MgBeSe₂O₈ (#81) by AFQMC on cohesion (with the RPA's size correction) => AFQMC atomization energy per atom 4.19 eV atom⁻¹, correlation fraction of the cohesive energy (E_coh^corr/E_coh) 48 %
ScTl₂NaF₆ (#225) by AFQMC on cohesion (with the RPA's size correction) => AFQMC atomization energy per atom 4.593 eV atom⁻¹, correlation fraction of the cohesive energy (E_coh^corr/E_coh) 29 %